- Y<sub>2</sub>GeAs<sub>2</sub> in P3m1: r2SCAN exothermicity of the N<sub>2</sub> uptake reaction 0.81 eV per molecule, N<sub>2</sub> mass uptake (step 1) 3.5 %